First-principles data

## InGa2AlAs4 [Pm]
LDA results
unit-cell volume (8 atoms): 188.3 Å³

## Ba-Ag-Cd compound Ba₃Ag₃Cd₂ [Cmcm]
r2SCAN results
unit-cell volume (32 atoms): 1019 Å³

## Sb₃AsN₄O₄ [P1]
r2SCAN results
unit-cell volume: 223.9 Å³
number of formula units Z: 1

## HfTa3Mo4 [P4/mmm]
r2SCAN results
unit-cell volume: 136.0 Å³
number of atoms in the cell: 8
volume per atom: 17.00 Å³

## BaZn3O4 [Cmcm]
r2SCAN results
unit-cell volume: 408.6 Å³
number of formula units Z: 4
volume per atom: 12.77 Å³

## Sr₂Ca₂SbBiO [I4mm]
MACE-MPA-0 (machine-learned potential) results
unit-cell volume: 404.8 Å³
number of formula units Z: 2

## Na₃AsS₄ [Pmn2₁]
r2SCAN results
unit-cell volume: 382.2 Å³
number of atoms in the cell: 16

## yttrium silver gallium silicide Y₂Ag₄Ga₃Si [Amm2]
PBEsol results
unit-cell volume: 374.3 Å³
number of formula units Z: 2